First-principles data

Calculations on monoclinic NiSe₃O₉ (Cc) with r2SCAN+U yield a C46 of -2.2 GPa.